We ran DFT-LDA on PtMn3 (Pm-3m) and found that its total magnetic moment is 1.38 μB per formula unit.
We ran r2SCAN+rVV10 on tetragonal Zn2VO4 (P4_122) (remark: the magnetic order is undecided) and found that its total magnetic moment is 1.00 μB per formula unit.
When rhombohedral Mg4Zn12TeS15 (R3m) is calculated with r2SCAN meta-GGA, the total magnetic moment is 0.00 μB per formula unit.
We ran r2SCAN+rVV10 on Li2HfTeO6 (Pnn2) and found that its total magnetic moment is 0.00 μB per formula unit.
When BaPtP (P-6m2) is calculated with r2SCAN+rVV10, the total magnetic moment is 0.00 μB per formula unit.
We ran r2SCANh on orthorhombic KLiO2 (Cmme) and found that its total magnetic moment is 0.00 μB per formula unit.
When orthorhombic Cs2LiCuMg2Te4 (C222) is calculated with r2SCAN+rVV10, the total magnetic moment is 0.00 μB per formula unit.
When CsCuCoS2 (I-4m2) is calculated with r2SCAN meta-GGA (remark: other calculations of this phase find no net moment), the total magnetic moment is 3.0 μB per formula unit.
We ran r2SCAN+rVV10 on orthorhombic Si(OH)2F2 (Pbca) and found that its total magnetic moment is 0.00 μB per formula unit.
When orthorhombic potassium magnesium chloride is calculated with r2SCAN+rVV10, the total magnetic moment is 0.00 μB per formula unit.
We ran vdW-DF-cx on cubic ThRh3 (Pm-3m) and found that its total magnetic moment is 0.00 μB per formula unit.
When Sr2CrMn2As2O2 (I4/mmm) is calculated with r2SCAN meta-GGA, the total magnetic moment is 0.00 μB per formula unit.
We ran r2SCAN+U on orthorhombic CuMgFeO4 (Imma) and found that its total magnetic moment is 0.00 μB per formula unit.
When hexagonal Ba2Mn2As2O (P6_3/mmc) is calculated with DFT (PBE) (remark: not the ground state), the total magnetic moment is 9.6 μB per formula unit.
When NaNpCl5 (C2/c) is calculated with r2SCAN+U, the total magnetic moment is 3.00 μB per formula unit.
When orthorhombic Co3Ag (Pmmm) is calculated with DFT (PBEsol) (remark: another spin order may be lower), the total magnetic moment is 4.98 μB per formula unit.